Computed values

With GAM, we obtain for Ca4BiTe2Br in I4/mmm (remark: doubtful) an ε_∞ (isotropic average) of 7.283 and a static refractive index n(0) averaged over directions of 2.699. With r²SCAN, we obtain for BaPt2Zn3 in Cmcm a Ba 5d partial density of states at the Fermi level per eV per Ba atom of 0.85, a Pt 5d partial density of states at the Fermi level per eV per Pt atom of 0.18 and a Zn 3d partial density of states at the Fermi level per eV per Zn atom of 0.010. With r2SCAN+rVV10, we obtain for Ra3P2S8 in P-3m1 an effective mass of electrons of 0.50 mₑ. Calculations on Ta2Pd9Al in P4/mmm with r²SCAN yield an abs. cross section per particle volume (small sphere in water, 400–700 nm) of 8.6 μm²/μm³ and an abs. cross section per particle volume (small sphere in water, 700–1350 nm) of 2.3 μm²/μm³. Calculations on Na2AgPuBr6 in P21/c with r2SCAN+U yield a volume per atom of 29.8 A^3/atom. Calculations on Al2Se5 in I4/m with r²SCAN yield an ε_∞ (isotropic average) of 8.181 and a static refractive index n(0) averaged over directions of 2.860. With HSE, we obtain for Mo3SCl7 in Cm a calculated E_g (direct) of 2.91 eV. With r²SCAN, we obtain for Co2HfGa in P4/mmm ((001) biaxial strain, ε = +1.5%) an ε_⊥ (normal to the (001) plane) of -2.110 %.